compound; space group; case; theory; lattice thermal conductivity within one 100 nm grain (a) [W/(m K)]; lattice thermal conductivity within one 100 nm grain (b) [W/(m K)]; lattice thermal conductivity within one 100 nm grain (c) [W/(m K)]
PrAlO3; R-3c; at 600 K; r2SCAN; 3.8; 3.8; 5.0